DFT results

Compound  Symmetry  Method  Result
Cu$_{2}$SiTe$_{3}$  Cc  PET-MAD-S 1.6 (machine-learned potential)  unit cell volume 625.9 Å³; number of atoms in the cell 24
YInSc$_{2}$N$_{4}$  R$\bar{3}$m  optB86b-vdW  cell volume (hexagonal axes) 299.6 Å³; number of atoms in the cell 24